Computed values

At the r2SCAN level, Ga12Nd2Ni (P4/nbm) shows a mean Bader charge (Nd) of 1.44 e, a mean Bader charge (Ni) of -0.58 e and a mean Bader charge (Ga) of -0.19 e.
According to r2SCAN+rVV10, Sc5GaTe4 (R-3m) has a density of 5.45 g/cm³, an energy above competing phases of 56 meV/atom, a cohesive energy of 4.60 eV/atom and a states at Fermi level of 0.59 per eV per atom.